Calculated properties

r²SCAN predicts that BiGeF5 [P1] (remark: signs depend on the cell's orientation) has a SHG tensor component d11 of -0.41 pm/V, a SHG tensor component d32 of 0.35 pm/V, a SHG tensor component d23 of -0.29 pm/V and a SHG tensor component d16 of -0.21 pm/V.